Computed values

PET-OMat (a learned potential that was trained on PBE), at its own relaxed structure and not DFT's run on rutile TiO2 [P42/mnm] finished: conventional cell volume = 64.20 Å³, number of formula units Z = 2
PBEsol+D3 run on RbK4CuBi2 [R-3m] finished: conventional cell volume (hexagonal axes) = 860.0 Å³, number of atoms in the cell = 24
r2SCAN+rVV10 run on NdCo4Sn6 [I-42m] finished: conventional cell volume (Z = 2) = 414.7 Å³
PET-OMat-S (machine-learned potential) run on SrCN2 [R-3m] finished: conventional cell volume (hexagonal axes, 12 atoms) = 126.3 Å³
PET-OMat-S (machine-learned potential) run on Ta4CoNi3Si4 [Pmm2] finished: conventional cell volume (Z = 1) = 183.3 Å³
DFT-LDA run on ZrTiS4 [I-4m2] finished: conventional cell volume (12 atoms) = 244.4 Å³
GGA-PBE run on Y3NbO7 [Cmcm] finished: conventional cell volume = 588.6 Å³, number of formula units Z = 4, volume per atom = 13.38 Å³
r2SCAN+rVV10 run on Tl [Im-3m] finished: conventional cell volume = 58.06 Å³, number of atoms in the cell = 2
r²SCAN run on Mn4GaGe [P2/m] finished: conventional cell volume (6 atoms) = 86.52 Å³, volume per atom = 14.42 Å³
optB86b-vdW run on RhPt2 [Immm] finished: conventional cell volume = 89.09 Å³, number of atoms in the cell = 6
AM05 run on SrPdP [P63/mmc] finished: conventional cell volume (Z = 2) = 129.3 Å³, volume per atom = 21.55 Å³
r²SCAN run on L12 LaTl3 [Pm-3m] finished: conventional cell volume = 114.3 Å³, number of atoms in the cell = 4, volume per atom = 28.57 Å³
EAM (force field) run on TaWCo6 [P4/mmm] finished: conventional cell volume = 98.36 Å³, number of atoms in the cell = 8, volume per atom = 12.29 Å³
GGA-PBE run on LaLuO3 [P3m1] finished: conventional cell volume = 73.22 Å³, number of formula units Z = 1
r²SCAN run on CsPd2Ag [R-3m] finished: conventional cell volume (hexagonal axes) = 802.8 Å³, number of formula units Z = 9
r2SCAN+U+rVV10 run on CoSbO3 [P-3] finished: conventional cell volume (20 atoms) = 259.2 Å³